DFT results

Within r2SCAN meta-GGA, TiNbPd (P4/nmm, tetragonal) is found to have a main component Vzz of the EFG tensor at Ti of -0.38 ×10²¹ V/m², a quadrupole asymmetry parameter for titanium of 0.00, a Ti quadrupolar coupling magnitude of 2.24 MHz, a max. NQR freq. (Ti) of 0.480 MHz, a main component Vzz of the EFG tensor at Nb of 5.30 ×10²¹ V/m² and a quadrupole asymmetry parameter for niobium of 0.00.

AgHg2AlTe4 (I-42m, tetragonal) was studied in HSE06 hybrid DFT, where its computed bandgap equals 0.92 eV.

Within r²SCAN+U, Cs2TiF5 (Pmmm) is found to have a MFA critical temperature Tc of 30 K, a paramagnetic Curie temperature θp of -30 K, a bandwidth of the spin-wave dispersion of 16 meV and a speed of the fastest magnons of 9.7 km/s.

ScHfFeCu (P4mm, tetragonal) was studied in r2SCAN meta-GGA, where its unscreened Drude plasma energy equals 4.99 eV, its position of the lowest plasmon resonance equals 13.63 eV, its solar energy absorption of an opaque layer equals 45 %, its VLT (10 nm film) equals 32 %, its spectral width of the indefinite-permittivity range equals 0.00 eV and its mean ε2 over 800–2500 nm (interband only, no Drude term) equals 22.

N-type carriers in ordered Ba0.5Sr0.5Te (R-3m, rhombohedral) was studied in HSE06+SOC, where its thermoelectric power at 300 K and a carrier density of 1e+18 cm⁻³ equals -482 μV K⁻¹, its thermoelectric power at 300 K and a carrier density of 1e+19 cm⁻³ equals -287 μV K⁻¹, its thermoelectric power at 300 K and a carrier density of 1e+20 cm⁻³ equals -115 μV K⁻¹ and its thermoelectric power at 300 K and a carrier density of 1e+21 cm⁻³ equals -29 μV K⁻¹.

a two-layer BiSe2O5(OH) slab was studied in r²SCAN+rVV10, where its work of separation W_sep equals 0.319 J m⁻², its interlayer sliding stiffness equals 35.0 GPa/nm and its gap between the layers' outermost nuclei equals 1.930 angstrom.

Within r2SCAN meta-GGA, Mg2FePt9 (P4/mmm, tetragonal) (remark: metallic, and in good metals electrons carry most of the heat) is found to have a Pugh ratio (K/G) of 2.43, a compressional wave velocity of 4.43 km/s, a sound velocity vT (shear mode) of 2.28 km/s, an average speed of sound of 2.56 km/s, a T_Debye of 309 K and a κL,min of 0.82 W/(m K).

Within r²SCAN+rVV10, Ba4AuSe3 (Pm-3m, cubic) is found to have a formation energy from the elements of -1.90 eV per atom.

Within r2SCAN meta-GGA, ScVSi (P4/nmm) is found to have a L* value of 77, a CIE 1976 a* coordinate of 2, a colour coordinate b* of -2 and a C* of 3.

Within r²SCAN+rVV10, C5H4AgF3N2O3S (C2/c, monoclinic) is found to have a dNN(C–H) of 1.08 angstrom, a dNN(C–F) of 1.33 angstrom, a dNN(C–N) of 1.33 angstrom, a dNN(O–S) of 1.44 angstrom and a dNN(Ag–N) of 2.18 angstrom.

Hf2ZrCo2 (P4/mbm) was studied in r2SCAN meta-GGA, where its density of electronic states at εF equals 1.09 per eV per atom.

Within r2SCAN meta-GGA, B2 HfCo (Pm-3m, cubic) is found to have an rms atomic displacement of hafnium per Cartesian direction at 0 K of 0.029 angstrom and an rms atomic displacement of cobalt per Cartesian direction at 0 K of 0.041 angstrom.

Co6(P3O10)(P2O7)2 (P2_1/m, monoclinic) was studied in r²SCAN+U, where its density of electronic states at εF equals 0.16 per eV per atom.

Within r2SCAN meta-GGA, CaNiAs (P-6m2, hexagonal) is found to have a Ca 3d partial density of states at the Fermi level per eV per Ca atom of 0.22, a Ni 3d partial density of states at the Fermi level per eV per Ni atom of 0.84, an As 4s partial density of states at the Fermi level per eV per As atom of 0.018 and an As 4p partial density of states at the Fermi level per eV per As atom of 0.50.

amorphous Ta82Zr10Si8 oxide was studied in r²SCAN+rVV10 (remark: a learned potential made the glass), where its ion-clamped dielectric constant equals 4.09 and its static dielectric constant ε0 equals 16.9.

Within r2SCAN meta-GGA, AgHg3SbO6 (R-3c, rhombohedral) is found to have a m* of holes parallel to the (001) plane of 6.8 m0 and an effective hole mass along the crystallographic c axis of 1.1 m0.

Within r2SCAN meta-GGA, palladium silicide (Pd2Si) (Fm-3m, cubic) is found to have a compression modulus of 175 GPa.

Within HSE06 hybrid DFT, Ca2TaN3 (Cmc2_1, orthorhombic) is found to have an electronic dielectric constant of 4.75, an index of refraction (n) of 2.18, a refractive index anisotropy (Δn) of 0.061, a sub-gap reflectivity R of 0.138 and an optical polarizability of 12.9 Å³ per formula unit.

Within HSE06+SOC, Hg0.5Zn0.5S0.25Se0.75/HgxMg1−xS (x = 0.625) on a (001) InP substrate is found to have a band offset CBM(Hg0.625Mg0.375S) − CBM(Hg0.5Zn0.5S0.25Se0.75) of 0.110 eV, a band offset VBM(Hg0.5Zn0.5S0.25Se0.75) − VBM(Hg0.625Mg0.375S) of 0.451 eV, a computed bandgap of Hg0.5Zn0.5S0.25Se0.75 of 0.964 eV and a computed bandgap of Hg0.625Mg0.375S of 1.524 eV.

PdPtAgAl (P4mm, tetragonal) was studied in r2SCAN meta-GGA, where its modulus of elasticity in shear equals 59.0 GPa, its modulus of elasticity equals 158 GPa, its negative ratio of transverse to axial strain equals 0.34, its ρ_calc equals 12 g/cc, its incompressibility K equals 161 GPa and its universal anisotropy equals 0.31.

Within r²SCAN+rVV10, Ba4MnP4 (P4_2/nmc, tetragonal) is found to have a compression modulus of 42 GPa.

Ba2FeO2F2 (I4/mmm) was studied in PBEsol+SOC, where its density of states within about 0.2 eV of the Fermi energy equals 0.326 states/eV per atom, its largest atomic spin magnetic moment equals 3.173 Bohr magnetons and its maximum absolute m_orb over all atomic sites equals 0.035 Bohr magnetons.

NbPd4 (I4/m, tetragonal) was studied in r2SCAN meta-GGA, where its formation energy from the elements equals -0.37 eV per atom.

Within DFT (PBEsol), ordered ScHf0.5Zr0.5N2 (P4/mmm, tetragonal) (m/n superlattice, m = 2, n = 2) is found to have a mean atomic volume of 11.3 Å^3/atom.

Within r²SCAN+rVV10, Rb4CdCl6 (R-3c, rhombohedral) is found to have a Bader partial charge averaged over Rb sites of 0.86 e, a Bader partial charge averaged over Cd sites of 1.19 e and a Bader partial charge averaged over Cl sites of -0.77 e.

As in dilute solid solution in orthorhombic dinickel silicide was studied in r2SCAN meta-GGA (remark: it replaces Si; with a chemical potential of -1.27 eV for the replaced atom), where its enthalpy of solution from the pure element equals 0.03 eV.

Mg4RhPd (P4/mmm, tetragonal) was studied in r2SCAN meta-GGA, where its mean atomic volume equals 17.4 Å^3/atom.

Within r2SCAN meta-GGA, VAu2 on AlGaN2(10-10) is found to have an interface energy per unit area of 1.03 J m⁻².

Nb2Ga3 (Fdd2) was studied in r2SCAN meta-GGA, where its modulus of elasticity in shear equals 80.0 GPa, its modulus of elasticity equals 205 GPa, its negative ratio of transverse to axial strain equals 0.28, its ρ_calc equals 8.22 g/cc, its incompressibility K equals 156 GPa and its universal anisotropy equals 0.06.

Within HSE06 hybrid DFT, FeMo2S4(20-1) (C2/c, monoclinic) (terminated by a half layer of S, with Mo, Mo, a half layer of S, a half layer of S, 2 S and 2 S beneath, from the bulk band edges) is found to have a surface ionization potential (IP) of 5.28 eV.

AcPdIrO6 (P-31c) was studied in r2SCAN meta-GGA, where its electron effective mass in the ab plane equals 9.3 m0 and its electron effective mass along [001] equals 33 m0.

LiTl2U2S6 (C2/m, monoclinic) was studied in r²SCAN+rVV10, where its Tl 6s partial density of states at the Fermi level per eV per Tl atom equals 0.001, its Tl 6p partial density of states at the Fermi level per eV per Tl atom equals 0.008, its U 6d partial density of states at the Fermi level per eV per U atom equals 0.046, its U 5f partial density of states at the Fermi level per eV per U atom equals 0.60 and its S 3p partial density of states at the Fermi level per eV per S atom equals 0.016.